Simulation summary

We ran DFT (LDA) on a 2D sheet of SnMoS4 (+1.6% in-plane biaxial strain) and found that its EA is 6.06 eV.
We ran DFT-r2SCAN on tetragonal Pd5SbAs [P4/mmm] and found that its ε″ (interband, 3 eV) is 12 and its ε″ (interband, 5 eV) is 6.3.
We ran DFT-r2SCAN on rhombohedral ordered Zr0.5Ti0.5N [R-3m] and found that its energy width ΔE of the hyperbolic window is 0.00 eV and its mean imaginary dielectric constant ε₂ due to interband transitions at wavelengths of 800 to 2500 nm is 11.
We ran r2SCAN+U on CeZrF7 [P21] and found that its K0 is 46 GPa.
When positive charge carriers (holes) in rock-salt RbBr is calculated with HSE06 + SOC, the S (600 K, doping 1e+18 cm⁻³) is 777 μV K⁻¹, the S (600 K, doping 1e+19 cm⁻³) is 579 μV K⁻¹, the S (600 K, doping 1e+20 cm⁻³) is 382 μV K⁻¹ and the S (600 K, doping 1e+21 cm⁻³) is 196 μV K⁻¹.
We ran DFT-HSE06 on cubic Rb4AgCd3F12 [Im-3m] and found that its computed energy gap is 2.01 eV.
When columbite-type MgV2O6 [Pbcn] is calculated with DFT-r2SCAN, the total (electronic + ionic) dielectric constant is 22.3.
We ran r2SCAN+D3(BJ) on triclinic C11H15CuCl2N2O2 [P1] (external pressure of 4 GPa) and found that its lowest q = 0 optical phonon frequency ν_opt (minus sign if imaginary) is 60.80 cm-1.
We ran DFT-r2SCAN on orthorhombic LaMg4Al2 [Cmmm] and found that its electron occupation of the 5d subshell per lanthanum atom is 2.4, its lanthanum 5d band centre (filled states only, Fermi level at zero) is -1.61 eV, its electron occupation of the 4f subshell per lanthanum atom is 0.1, its lanthanum 4f band centre (filled states only, Fermi level at zero) is -1.10 eV, its electron occupation of the 3p subshell per aluminum atom is 2.9 and its aluminum 3p band centre (filled states only, Fermi level at zero) is -2.02 eV.
When triclinic Mg2CrV3O11 [P-1] is calculated with r2SCAN+U, the formation energy relative to the convex hull is 3 meV/atom and the crystallographic density Dx is 3.48 g/cm³.
When V_Be in tetragonal K2Na4Be2O5 [P4_2/mnm] (in the growth environment that most promotes this defect) is calculated with r2SCAN with HSE06 band edges, the defect formation energy E^f for a mid-gap Fermi level is 1.39 eV.
When orthorhombic La3Ge4 [Cmcm] is calculated with DFT-r2SCAN, the mean atoms-in-molecules (AIM) charge on La is 1.40 e and the mean atoms-in-molecules (AIM) charge on Ge is -1.05 e.
When NaLiTcF6 [P-31c] is calculated with DFT-r2SCAN, the computed energy gap is 2.85 eV.
When the interface of HgxMg1−xSe (x = 0.6875) with ZnTe (substrate: CdSe(001)) is calculated with HSE06 + SOC, the CBM of the second layer relative to the first layer is 1.736 eV, the VBM of the first layer relative to the second layer is -0.488 eV, the computed Eg(first layer) is 0.703 eV and the computed Eg(second layer) is 1.951 eV.
We ran r2SCAN+rVV10 on cubic Hf2ReAl [Fm-3m] (partner: sapphire(0001)) and found that its work of adhesion to sapphire(0001) (r2SCAN+rVV10) is 3.67 J/m^2 and its wetting ratio on sapphire(0001) (r2SCAN+rVV10) is 0.73.
When CdGeO3 ilmenite [R-3] is calculated with PBEsol, with HSE06's band energies, the acoustic-phonon contribution to the hole resistivity, to the nearest 5% is 0.00 %, the hole momentum relaxation time is 5 fs, the hole mobility μh along the tetragonal, trigonal or hexagonal c axis is 3 cm² V⁻¹ s⁻¹, the hole mobility μh along the most favorable axis, calculated with full matrix elements is 3 cm² V⁻¹ s⁻¹, the abs(S) at nh = 10¹⁸ cm⁻³ (same model) is 750 μV K⁻¹ and the m*_DOS,h (HSE06 bands) is 13.90 m₀.
We ran DFT-r2SCAN on orthorhombic Ca2Ag5 [Ibam] and found that its Ca 3d projected DOS at the Fermi level (states/eV per Ca atom) is 0.46 and its Ag 4d projected DOS at the Fermi level (states/eV per Ag atom) is 0.032.
We ran DFT-r2SCAN on orthorhombic Mg2Cu3Ga4 [Fmmm] and found that its Cu 3d projected DOS at the Fermi level (states/eV per Cu atom) is 0.11, its Ga 4s projected DOS at the Fermi level (states/eV per Ga atom) is 0.14 and its Ga 4p projected DOS at the Fermi level (states/eV per Ga atom) is 0.33.
When monoclinic TiRuO4 [P2/c] is calculated with DFT-r2SCAN, the crystallographic density Dx is 5.67 g/cm³ and the cohesive energy is 5.89 eV/atom.
We ran HSE06+D3 on monoclinic MgV2O2F8 [C2/m] and found that its lattice parameter a is 8.524 Å, its cell parameter along the b axis is 6.410 Å, its lattice parameter c is 7.630 Å, its crystallographic density Dx is 2.769 g/cm³, its mean nearest-neighbour distance is 1.750 Å and its β angle of the conventional unit cell is 116.8 °.
We ran HSE06+D3 on zinc-blende CdSe [F-43m] and found that its computed energy gap is 1.58 eV. Measurements on CdSe (F-43m) find a band gap of 1.7 eV (zincblende, 300 K).
When monoclinic CaMnTi(PO4)3 [Cc] is calculated with r2SCAN+U shifted to the HSE06 gap, the refractive index n at 5° from [100] (λ = 589 nm) is 1.82, the refractive index along the b axis at 589 nm is 1.86 and the n (λ = 589 nm, E nearly ⊥ ab) is 1.87.
When a pyrite FeS2(111) slab [Pa-3] (outermost layer 3 S, subsurface S, from the bulk band edges) is calculated with DFT-HSE06, the E_vac − E_VBM is 7.43 eV.
When N_S in monoclinic Sr2P2S6 [P2_1/c] (4e site (0.09, 0.2, 0.94)) is calculated with r2SCAN with HSE06 band edges, the zero-phonon transition energy for electron capture by the q = 0 defect is 3.00 eV, the Franck-Condon shift dFC for capture of an electron by a center of charge 0 is 0.98 eV, the average phonon energy ⟨ħω⟩ for electron trapping at a defect of charge 0 is 47 meV, the classical nonradiative multiphonon (NMP) barrier for electron capture in charge state 0 is 1.05 eV, the luminescence band maximum for radiative capture of an electron by the defect with charge 0 is 2.03 eV and the PL band width W(300 K) for electron capture by the 0 state is 0.60 eV.